DFT results

* Bi2Ca2O5 [P21/c], vacancy on the Bi sublattice (V_Bi), Δμ at the growth limit of lowest defect ΔHf: r2SCAN with HSE06 band edges (remark: By its imaginary polar vibration the perfect crystal would distort at 0 K, and these numbers are for the undistorted form) formation energy in the +1 charge state with the Fermi level at the valence band maximum 2.44 eV, formation energy in the -1 charge state with the Fermi level at the valence band maximum 3.17 eV, formation energy in the -2 charge state with the Fermi level at the valence band maximum 3.83 eV, formation energy in the -3 charge state with the Fermi level at the valence band maximum 4.89 eV
* Ga6Ce [P4/nbm]: DFT-r2SCAN electronic DOS at the Fermi energy 0.17 per eV per atom
* ScTlSe2 [R-3m], at T = 300 K: r2SCAN+rVV10 lattice contribution to the thermal conductivity along a within one grain of size 100 nm 1.6 W/(m·K), lattice thermal conductivity κL of an individual 100 nm crystallite along the b axis 1.6 W/(m·K), phonon thermal conductivity in the c direction inside one 100 nm grain 0.78 W/(m·K)
* CrBaS2O8 [R-3]: DFT-r2SCAN volume 13 Å^3/atom
* Hf3Nb2Ir3 [P63/mcm]: DFT-r2SCAN elastic stiffness constant C11 323 GPa, elastic stiffness constant C12 158 GPa, elastic stiffness constant C13 129 GPa, elastic stiffness constant C33 370 GPa, elastic stiffness constant C44 63.5 GPa
* C8H18N2O4 [C2/m], at 1.5 GPa: HSE12 calculated minimum direct energy gap 7.222 eV
* KTl2LaCl6 [P21/c]: r2SCAN+rVV10 ⟨V_Bader⟩(K) 20.8 Å^3, ⟨V_Bader⟩(Tl) 32.2 Å^3, ⟨V_Bader⟩(La) 20.6 Å^3, ⟨V_Bader⟩(Cl) 35.1 Å^3
* Zn2Pb4Se5Te [P-3m1]: DFT-PBEsol volume 26 Å^3/atom